DFT results

* TlSe-type TlInS₂: HSE06 hybrid DFT total magnetic moment 0.00 μB per formula unit
* TbIrGe [Pnma]: r2SCAN meta-GGA (remark: 4f moments left out) total magnetic moment per formula unit 0.00 μB
* Mn3SiSe5 [I-4m2]: r2SCAN+rVV10 magnetic moment per formula unit 0.00 μB
* epsilon-Fe₃N: HSE12s net moment 9.79 μB per formula unit
* orthorhombic MnSn₂ [Fddd]: r2SCAN meta-GGA magnetic moment 0.00 μB per formula unit
* tetragonal FePt₂N [P4/nmm]: r2SCAN meta-GGA magnetic moment 0.00 μB per formula unit
* infinite-layer SrCuO₂: r2SCAN meta-GGA total magnetic moment per formula unit 0.00 μB
* NaLiCa4Sb2O2 [P-4m2]: r2SCAN+rVV10 total magnetic moment 0.00 μB per formula unit
* rhombohedral La₂MgVO₆ [R3̄]: r2SCAN meta-GGA (remark: the magnetic order is undecided) net moment per formula unit 1.0 μB
* tetragonal Cu₃PdO₄ [P4₂/m]: r2SCAN meta-GGA (remark: the magnetic order is undecided) magnetic moment 0.00 μB per formula unit
* orthorhombic ScH₂ [Cmce]: DFT (PBE) total spin moment 0.00 μB per formula unit
* Ni2In-type MnCoGe: HSEsol magnetic moment 4.62 μB/formula unit